r2SCAN with HSE06 band edges predicts that N_O in Rb2Li14Pb3O14 (space group Immm, orthorhombic) (site 8l at 0 0.19 0.37, in the growth that favours it most) (remark: further charges may be stable) has a defect formation energy of the +3 charge state for E_F at the valence band edge of 1.75 eV, a defect formation energy of the +2 charge state for E_F at the valence band edge of 2.53 eV, a defect formation energy of the +1 charge state for E_F at the valence band edge of 3.64 eV, a defect formation energy of the 0 charge state for E_F at the valence band edge of 4.66 eV and a defect formation energy of the -1 charge state for E_F at the valence band edge of 6.58 eV.
r2SCAN with HSE06 band edges gives Cu_i in beta-aluminum fluoride (in the growth that favours it most) a defect formation energy of the +2 charge state for E_F at the valence band edge of -5.24 eV, a defect formation energy of the +1 charge state for E_F at the valence band edge of -3.04 eV, a defect formation energy of the 0 charge state for E_F at the valence band edge of 3.89 eV and a defect formation energy of the -1 charge state for E_F at the valence band edge of 13.07 eV.
r2SCAN+rVV10 with HSE06 band edges predicts that C_As in InAl2As3 (space group Cc, monoclinic) (site 4a at 0.13 0.26 0.87, in the growth that favours it most) has a defect formation energy of the 0 charge state for E_F at the valence band edge of 2.34 eV and a defect formation energy of the -1 charge state for E_F at the valence band edge of 2.38 eV.
r2SCAN with HSE06 band edges predicts that V_S in Sr2ZnS3 (space group Pnma, orthorhombic) (site 4c at 0.37 0.25 0.57, in the growth that favours it most) (remark: further charges may be stable) has a defect formation energy of the +2 charge state for E_F at the valence band edge of -1.93 eV, a defect formation energy of the +1 charge state for E_F at the valence band edge of -0.16 eV and a defect formation energy of the 0 charge state for E_F at the valence band edge of 1.70 eV.
r2SCAN with HSE06 band edges predicts that Hf_Y in cubic yttrium oxide (space group Ia-3, cubic) (site 24d at 0.28 0 0.25, in the growth that favours it most) has a defect formation energy of the +1 charge state for E_F at the valence band edge of -4.47 eV.
r2SCAN with HSE06 band edges gives N on O's site in MgSiO3 (space group Pbca) (site 8c at 0.17 0.2 0.72, in the growth that favours it most) (remark: further charges may be stable) a defect formation energy of the 0 charge state for E_F at the valence band edge of 2.26 eV and a defect formation energy of the -1 charge state for E_F at the valence band edge of 5.08 eV.
r2SCAN with HSE06 band edges gives V_Ge in Ag2SnGeS4 (space group Pmn21, orthorhombic) (in the growth that favours it most) a defect formation energy of the -4 charge state for E_F at the valence band edge of 7.46 eV.
r2SCAN with HSE06 band edges gives H_i in CuPdSbS3 (space group P212121, orthorhombic) (in the growth that favours it most) a defect formation energy of the +1 charge state for E_F at the valence band edge of 0.64 eV, a defect formation energy of the 0 charge state for E_F at the valence band edge of 1.82 eV and a defect formation energy of the -1 charge state for E_F at the valence band edge of 2.63 eV.
r2SCAN+rVV10 with HSE06 band edges predicts that S_Sb in antimony trisulfide (space group C2/m, monoclinic) (site 4i at 0.13 0 0.49, in the growth that favours it most) has a defect formation energy of the +1 charge state for E_F at the valence band edge of 0.90 eV, a defect formation energy of the 0 charge state for E_F at the valence band edge of 1.72 eV and a defect formation energy of the -1 charge state for E_F at the valence band edge of 2.12 eV.
r2SCAN+rVV10 with HSE06 band edges gives Li_Hg in MgHg2S3 (space group Imm2, orthorhombic) (in the growth that favours it most) (remark: further charges may be stable) a defect formation energy of the +1 charge state for E_F at the valence band edge of 1.03 eV and a defect formation energy of the -1 charge state for E_F at the valence band edge of 1.10 eV.
r2SCAN with HSE06 band edges predicts that N_O in SrSnV2O8 (space group C2/c, monoclinic) (site 8f at 0.23 0.23 0.21, in the growth that favours it most) (remark: further charges may be stable) has a defect formation energy of the +3 charge state for E_F at the valence band edge of -0.28 eV, a defect formation energy of the +2 charge state for E_F at the valence band edge of 0.29 eV, a defect formation energy of the +1 charge state for E_F at the valence band edge of 2.37 eV, a defect formation energy of the 0 charge state for E_F at the valence band edge of 4.25 eV and a defect formation energy of the -1 charge state for E_F at the valence band edge of 6.62 eV.
r2SCAN with HSE06 band edges predicts that O_N in BaSiN2 (space group Cmce, orthorhombic) (site 8f at 0 0.1 0.42, in the growth that favours it most) has a defect formation energy of the +1 charge state for E_F at the valence band edge of -1.57 eV, a defect formation energy of the 0 charge state for E_F at the valence band edge of 2.00 eV and a defect formation energy of the -1 charge state for E_F at the valence band edge of 4.79 eV.
r2SCAN+rVV10 with HSE06 band edges predicts that N_O in tin(II) hydrogen phosphate (space group P21/c, monoclinic) (site 4e at 0.49 0.08 0.77, in equilibrium with the phases into which the crystal would decompose) (remark: further charges may be stable) has a defect formation energy of the 0 charge state for E_F at the valence band edge of 1.64 eV and a defect formation energy of the -1 charge state for E_F at the valence band edge of 3.11 eV.
r2SCAN with HSE06 band edges predicts that F_O in Ba2TmNbO6 (space group Fm-3m, cubic) (in the growth that favours it most) (remark: further charges may be stable) has a defect formation energy of the +1 charge state for E_F at the valence band edge of -3.09 eV.
r2SCAN+rVV10 with HSE06 band edges predicts that Tm on Ca's site in CaAl2Te4 (space group P4/nbm) (in the growth that favours it most) (remark: further charges may be stable) has a defect formation energy of the +1 charge state for E_F at the valence band edge of -0.47 eV and a defect formation energy of the 0 charge state for E_F at the valence band edge of 1.48 eV.
r2SCAN+rVV10 with HSE06 band edges predicts that La_Ba in Ba3SnTeS4 (space group Cmcm, orthorhombic) (site 4c at 0 0.05 0.25, in the growth that favours it most) has a defect formation energy of the +1 charge state for E_F at the valence band edge of -0.57 eV, a defect formation energy of the 0 charge state for E_F at the valence band edge of 1.32 eV and a defect formation energy of the -1 charge state for E_F at the valence band edge of 2.97 eV.